Q: What does r2SCAN give for Mg$_2$ZrZn$_9$ (space group R$\bar{3}$m)?
A: The bare plasma frequency ω$_{pl}$ is 3.42 eV, the root-mean-square Fermi velocity is 4.18 ×10⁵ m/s, the λ × ρ$_0$ is 19.6 ×10⁻¹⁶ Ω m², the minimum plasma energy ħω_p is 2.93 eV, the maximum plasma energy ħω_p is 3.64 eV and the product of resistivity and electron mean free path along the most favourable axis is 17.0 ×10⁻¹⁶ Ω m².

Q: What does r2SCAN give for Y$_2$MgIr (space group P4/mmm)?
A: The bare plasma frequency ω$_{pl}$ is 4.24 eV, the root-mean-square Fermi velocity is 4.90 ×10⁵ m/s, the λ × ρ$_0$ is 14.5 ×10⁻¹⁶ Ω m², the minimum plasma energy ħω_p is 3.24 eV, the maximum plasma energy ħω_p is 4.66 eV and the product of resistivity and electron mean free path along the most favourable axis is 12.9 ×10⁻¹⁶ Ω m².

Q: What does r2SCAN give for Cr$_2$Ir$_3$Zn (space group P4/mmm)?
A: The bare plasma frequency ω$_{pl}$ is 4.29 eV, the root-mean-square Fermi velocity is 3.68 ×10⁵ m/s, the λ × ρ$_0$ is 11.7 ×10⁻¹⁶ Ω m², the minimum plasma energy ħω_p is 2.97 eV, the maximum plasma energy ħω_p is 4.81 eV and the product of resistivity and electron mean free path along the most favourable axis is 9.64 ×10⁻¹⁶ Ω m².

Q: What does r2SCAN give for TiPd$_6$Al$_5$ (space group Immm)?
A: The bare plasma frequency ω$_{pl}$ is 4.04 eV, the root-mean-square Fermi velocity is 4.44 ×10⁵ m/s, the λ × ρ$_0$ is 14.1 ×10⁻¹⁶ Ω m², the minimum plasma energy ħω_p is 3.10 eV, the maximum plasma energy ħω_p is 4.57 eV and the product of resistivity and electron mean free path along the most favourable axis is 11.0 ×10⁻¹⁶ Ω m².

Q: What does r2SCAN+rVV10 give for AlCr$_2$Te$_4$ (space group Fd$\bar{3}$m)?
A: The bare plasma frequency ω$_{pl}$ is 2.07 eV, the root-mean-square Fermi velocity is 3.69 ×10⁵ m/s, the λ × ρ$_0$ is 46.3 ×10⁻¹⁶ Ω m² and the spin polarization of the current is 72 %.

Q: What does r2SCAN give for TmRhAl (space group Pnma)?
A: The bare plasma frequency ω$_{pl}$ is 3.74 eV, the root-mean-square Fermi velocity is 4.36 ×10⁵ m/s, the λ × ρ$_0$ is 16.4 ×10⁻¹⁶ Ω m², the minimum plasma energy ħω_p is 2.17 eV, the maximum plasma energy ħω_p is 4.85 eV and the product of resistivity and electron mean free path along the most favourable axis is 9.92 ×10⁻¹⁶ Ω m².

Q: What does r2SCAN+rVV10 give for La$_2$Sn$_3$Bi$_3$ (space group Pmmm)?
A: The bare plasma frequency ω$_{pl}$ is 6.10 eV, the root-mean-square Fermi velocity is 8.14 ×10⁵ m/s, the λ × ρ$_0$ is 11.8 ×10⁻¹⁶ Ω m², the minimum plasma energy ħω_p is 5.90 eV, the maximum plasma energy ħω_p is 6.42 eV and the product of resistivity and electron mean free path along the most favourable axis is 11.3 ×10⁻¹⁶ Ω m².

Q: What does r2SCAN+rVV10 give for La$_7$C$_2$Bi$_3$ (space group Cmmm)?
A: The bare plasma frequency ω$_{pl}$ is 2.90 eV, the root-mean-square Fermi velocity is 3.94 ×10⁵ m/s, the λ × ρ$_0$ is 24.1 ×10⁻¹⁶ Ω m², the minimum plasma energy ħω_p is 1.24 eV, the maximum plasma energy ħω_p is 3.46 eV and the product of resistivity and electron mean free path along the most favourable axis is 17.0 ×10⁻¹⁶ Ω m².

Task: estimate the r2SCAN+rVV10 result for La$_8$As$_3$Te$_4$S (space group R$\bar{3}$m).
Answer: bare plasma frequency ω$_{pl}$ 2.92 eV, root-mean-square Fermi velocity 4.89 ×10⁵ m/s, λ × ρ$_0$ 30.1 ×10⁻¹⁶ Ω m², minimum plasma energy ħω_p 2.42 eV, maximum plasma energy ħω_p 3.14 eV and product of resistivity and electron mean free path along the most favourable axis 26.7 ×10⁻¹⁶ Ω m²

Q: What does r2SCAN give for Sr2Pd6Sb (space group C2/m)?
A: The bare plasma frequency ω$_{pl}$ is 3.75 eV, the root-mean-square Fermi velocity is 4.67 ×10⁵ m/s, the λ × ρ$_0$ is 17.7 ×10⁻¹⁶ Ω m², the minimum plasma energy ħω_p is 3.26 eV, the maximum plasma energy ħω_p is 4.48 eV and the product of resistivity and electron mean free path along the most favourable axis is 13.0 ×10⁻¹⁶ Ω m².

Q: What does r2SCAN give for RuAu5Zn6 (space group Cmmm)?
A: The bare plasma frequency ω$_{pl}$ is 5.33 eV, the root-mean-square Fermi velocity is 6.88 ×10⁵ m/s, the λ × ρ$_0$ is 13.4 ×10⁻¹⁶ Ω m², the minimum plasma energy ħω_p is 4.26 eV, the maximum plasma energy ħω_p is 6.42 eV and the product of resistivity and electron mean free path along the most favourable axis is 9.88 ×10⁻¹⁶ Ω m².

Q: What does r2SCAN give for Y$_4$AlSn$_3$ (space group Pmm2)?
A: The bare plasma frequency ω$_{pl}$ is 3.17 eV, the root-mean-square Fermi velocity is 4.28 ×10⁵ m/s, the λ × ρ$_0$ is 21.7 ×10⁻¹⁶ Ω m², the minimum plasma energy ħω_p is 1.86 eV, the maximum plasma energy ħω_p is 4.64 eV and the product of resistivity and electron mean free path along the most favourable axis is 10.0 ×10⁻¹⁶ Ω m².

Task: estimate the r2SCAN+rVV10 result for Sc$_2$ZrSb$_3$ (space group I4/mmm).
Answer: bare plasma frequency ω$_{pl}$ 3.76 eV, root-mean-square Fermi velocity 6.20 ×10⁵ m/s, λ × ρ$_0$ 22.4 ×10⁻¹⁶ Ω m², minimum plasma energy ħω_p 3.67 eV, maximum plasma energy ħω_p 3.92 eV and product of resistivity and electron mean free path along the most favourable axis 21.9 ×10⁻¹⁶ Ω m²

Task: estimate the r2SCAN result for Ca$_2$Ag$_5$ (space group Ibam).
Answer: bare plasma frequency ω$_{pl}$ 4.40 eV, root-mean-square Fermi velocity 6.40 ×10⁵ m/s, λ × ρ$_0$ 17.2 ×10⁻¹⁶ Ω m², minimum plasma energy ħω_p 4.17 eV, maximum plasma energy ħω_p 4.74 eV and product of resistivity and electron mean free path along the most favourable axis 15.6 ×10⁻¹⁶ Ω m²

Q: What does r2SCAN give for Sr2RhAu3In4 (space group P-4m2)?
A: The bare plasma frequency ω$_{pl}$ is 4.54 eV, the root-mean-square Fermi velocity is 6.35 ×10⁵ m/s, the λ × ρ$_0$ is 16.0 ×10⁻¹⁶ Ω m², the minimum plasma energy ħω_p is 2.61 eV, the maximum plasma energy ħω_p is 5.25 eV and the product of resistivity and electron mean free path along the most favourable axis is 12.0 ×10⁻¹⁶ Ω m².

Q: What does r2SCAN give for HfGe (space group Cmcm)?
A: The bare plasma frequency ω$_{pl}$ is 3.77 eV, the root-mean-square Fermi velocity is 5.78 ×10⁵ m/s, the λ × ρ$_0$ is 21.3 ×10⁻¹⁶ Ω m², the minimum plasma energy ħω_p is 3.39 eV, the maximum plasma energy ħω_p is 4.07 eV and the product of resistivity and electron mean free path along the most favourable axis is 19.1 ×10⁻¹⁶ Ω m².

Task: estimate the r2SCAN result for Hf6CoP2 (space group P-62m).
Answer: bare plasma frequency ω$_{pl}$ 3.58 eV, root-mean-square Fermi velocity 3.94 ×10⁵ m/s, λ × ρ$_0$ 15.3 ×10⁻¹⁶ Ω m², minimum plasma energy ħω_p 2.13 eV, maximum plasma energy ħω_p 5.42 eV and product of resistivity and electron mean free path along the most favourable axis 6.86 ×10⁻¹⁶ Ω m²

Task: estimate the r2SCAN result for Rh$_4$Ir$_2$Pt$_3$ (space group C2/m).
Answer: bare plasma frequency ω$_{pl}$ 6.69 eV, root-mean-square Fermi velocity 4.29 ×10⁵ m/s, λ × ρ$_0$ 5.12 ×10⁻¹⁶ Ω m², minimum plasma energy ħω_p 6.22 eV, maximum plasma energy ħω_p 7.12 eV and product of resistivity and electron mean free path along the most favourable axis 4.47 ×10⁻¹⁶ Ω m²

Q: What does r2SCAN give for Sr$_3$Ag$_2$Al$_9$ (space group Immm)?
A: The bare plasma frequency ω$_{pl}$ is 3.10 eV, the root-mean-square Fermi velocity is 6.04 ×10⁵ m/s, the λ × ρ$_0$ is 32.5 ×10⁻¹⁶ Ω m², the minimum plasma energy ħω_p is 2.57 eV, the maximum plasma energy ħω_p is 3.79 eV and the product of resistivity and electron mean free path along the most favourable axis is 22.1 ×10⁻¹⁶ Ω m².

Task: estimate the r2SCAN result for Pd$_4$Cu$_2$Al (space group P1).
Answer: bare plasma frequency ω$_{pl}$ 4.51 eV, root-mean-square Fermi velocity 5.85 ×10⁵ m/s, λ × ρ$_0$ 15.0 ×10⁻¹⁶ Ω m², minimum plasma energy ħω_p 3.99 eV, maximum plasma energy ħω_p 4.80 eV and product of resistivity and electron mean free path along the most favourable axis 13.1 ×10⁻¹⁶ Ω m²

Q: What does r2SCAN give for Sr$_3$Mg$_2$In$_3$ (space group Immm)?
A: The bare plasma frequency ω$_{pl}$ is 3.56 eV, the root-mean-square Fermi velocity is 5.91 ×10⁵ m/s, the λ × ρ$_0$ is 25.4 ×10⁻¹⁶ Ω m², the minimum plasma energy ħω_p is 2.91 eV, the maximum plasma energy ħω_p is 3.92 eV and the product of resistivity and electron mean free path along the most favourable axis is 18.6 ×10⁻¹⁶ Ω m².

Q: What does r2SCAN give for HfRhCu$_4$ (space group F$\bar{4}$3m)?
A: The bare plasma frequency ω$_{pl}$ is 3.93 eV, the root-mean-square Fermi velocity is 3.24 ×10⁵ m/s and the λ × ρ$_0$ is 11.2 ×10⁻¹⁶ Ω m².

Task: estimate the r2SCAN result for Sc$_3$Zn$_5$ (space group I4/mmm).
Answer: bare plasma frequency ω$_{pl}$ 3.15 eV, root-mean-square Fermi velocity 5.23 ×10⁵ m/s, λ × ρ$_0$ 27.5 ×10⁻¹⁶ Ω m², minimum plasma energy ħω_p 2.80 eV, maximum plasma energy ħω_p 3.31 eV and product of resistivity and electron mean free path along the most favourable axis 25.1 ×10⁻¹⁶ Ω m²

Task: estimate the r2SCAN+rVV10 result for CuCrTe$_4$ (space group C2/m).
Answer: bare plasma frequency ω$_{pl}$ 2.87 eV, root-mean-square Fermi velocity 5.87 ×10⁵ m/s, λ × ρ$_0$ 37.5 ×10⁻¹⁶ Ω m², minimum plasma energy ħω_p 1.63 eV, maximum plasma energy ħω_p 3.40 eV and product of resistivity and electron mean free path along the most favourable axis 28.0 ×10⁻¹⁶ Ω m²

Task: estimate the r2SCAN result for ordered Pd$_3$In$_{0.5}$Al$_{0.5}$ (space group P4/mmm).
Answer: bare plasma frequency ω$_{pl}$ 5.08 eV, root-mean-square Fermi velocity 4.50 ×10⁵ m/s, λ × ρ$_0$ 10.3 ×10⁻¹⁶ Ω m², minimum plasma energy ħω_p 4.90 eV, maximum plasma energy ħω_p 5.17 eV and product of resistivity and electron mean free path along the most favourable axis 10.1 ×10⁻¹⁶ Ω m²

Q: What does r2SCAN+U give for Sr$_3$CaMn$_2$FeO$_{10}$ (space group I4mm)?
A: The bare plasma frequency ω$_{pl}$ is 1.59 eV, the root-mean-square Fermi velocity is 3.58 ×10⁵ m/s, the λ × ρ$_0$ is 77.3 ×10⁻¹⁶ Ω m², the minimum plasma energy ħω_p is 0.44 eV, the maximum plasma energy ħω_p is 1.93 eV and the product of resistivity and electron mean free path along the most favourable axis is 53.5 ×10⁻¹⁶ Ω m².

Q: What does r2SCAN give for ZrCoRu$_2$B (space group P4/mmm)?
A: The bare plasma frequency ω$_{pl}$ is 3.15 eV, the root-mean-square Fermi velocity is 3.37 ×10⁵ m/s, the λ × ρ$_0$ is 18.7 ×10⁻¹⁶ Ω m², the minimum plasma energy ħω_p is 3.10 eV, the maximum plasma energy ħω_p is 3.24 eV and the product of resistivity and electron mean free path along the most favourable axis is 16.6 ×10⁻¹⁶ Ω m².

Task: estimate the r2SCAN result for Hf$_6$Ru$_7$Ga$_{16}$ (space group Fm$\bar{3}$m).
Answer: bare plasma frequency ω$_{pl}$ 2.45 eV, root-mean-square Fermi velocity 2.75 ×10⁵ m/s and λ × ρ$_0$ 25.7 ×10⁻¹⁶ Ω m²

Task: estimate the r2SCAN+U result for Cu2F3 (space group Imm2).
Answer: bare plasma frequency ω$_{pl}$ 1.81 eV, root-mean-square Fermi velocity 1.89 ×10⁵ m/s, λ × ρ$_0$ 28.5 ×10⁻¹⁶ Ω m², minimum plasma energy ħω_p 0.54 eV, maximum plasma energy ħω_p 3.04 eV and product of resistivity and electron mean free path along the most favourable axis 10.1 ×10⁻¹⁶ Ω m²

Task: estimate the r2SCAN result for YCuGa$_4$ (space group Cmcm).
Answer: bare plasma frequency ω$_{pl}$ 4.86 eV, root-mean-square Fermi velocity 7.30 ×10⁵ m/s, λ × ρ$_0$ 16.4 ×10⁻¹⁶ Ω m², minimum plasma energy ħω_p 4.34 eV, maximum plasma energy ħω_p 5.28 eV and product of resistivity and electron mean free path along the most favourable axis 14.4 ×10⁻¹⁶ Ω m²

Task: estimate the r2SCAN result for Zn$_3$Ga (space group P2$_1$/m).
Answer: bare plasma frequency ω$_{pl}$ 8.93 eV, root-mean-square Fermi velocity 14.2 ×10⁵ m/s, λ × ρ$_0$ 9.37 ×10⁻¹⁶ Ω m², minimum plasma energy ħω_p 6.38 eV, maximum plasma energy ħω_p 9.99 eV and product of resistivity and electron mean free path along the most favourable axis 7.65 ×10⁻¹⁶ Ω m²

Task: estimate the r2SCAN result for Pd$_8$Sn$_2$P (space group C2/m).
Answer: bare plasma frequency ω$_{pl}$ 4.36 eV, root-mean-square Fermi velocity 5.90 ×10⁵ m/s, λ × ρ$_0$ 16.3 ×10⁻¹⁶ Ω m², minimum plasma energy ħω_p 3.18 eV, maximum plasma energy ħω_p 5.84 eV and product of resistivity and electron mean free path along the most favourable axis 9.70 ×10⁻¹⁶ Ω m²